Computed values

Cs₂RbGe₂Cl₇ in C2/m, monoclinic by r2SCAN+rVV10 => main component Vzz of the EFG tensor at Cs -2.01 ×10²¹ V/m², asymmetry parameter of the electric field gradient at Cs 0.21, absolute value of eQV_zz/h at the cesium nucleus 0.167 MHz, highest ν_NQR(Cs) 0.036 MHz, main component Vzz of the EFG tensor at Rb 0.90 ×10²¹ V/m², asymmetry parameter of the electric field gradient at Rb 0.43
lanthanum chromium carbide (LaCrC₂) in Amm2, orthorhombic, P = 8 GPa by HSE06 => calculated VBM–CBM gap 0.00 eV
ScPd5Ga2 in I4/mmm by r²SCAN => plasma frequency 3.84 eV, r.m.s. Fermi speed 6.17 ×10⁵ m/s, figure of merit ρ0λ 22.0 ×10⁻¹⁶ Ω m², smallest principal plasma frequency 3.07 eV, maximum plasma energy ħω_p 4.17 eV, ρλ along the most favorable axis 18.5 ×10⁻¹⁶ Ω m²
intermetallic Y₂Sc₅Ni₃ in Cmc2₁, orthorhombic by r²SCAN => Bader volume averaged over Y sites 18.9 Å^3, Bader volume averaged over Sc sites 16.6 Å^3, Bader volume averaged over Ni sites 31.1 Å^3
copper aluminum tin sulfide (CuAlSnS₄) in Imma, orthorhombic by r²SCAN => C44 62.2 GPa, C55 60.6 GPa, C66 27.4 GPa
Sn(NH₂)₂F₂ in C2/m, monoclinic, at 300 kelvin by r2SCAN+rVV10 => 50% thermal conductivity accumulation frequency 61 cm-1
nickel gallium arsenide (Ni₉Ga₂As) in P4/mmm, tetragonal by r²SCAN => mean Bader charge on nickel atoms -0.09 e, mean Bader charge on gallium atoms 0.46 e, mean Bader charge on arsenic atoms -0.15 e
intermetallic V₂Mn in I4/mmm, tetragonal by r²SCAN => Bader volume averaged over V sites 11.4 Å^3, Bader volume averaged over Mn sites 14.2 Å^3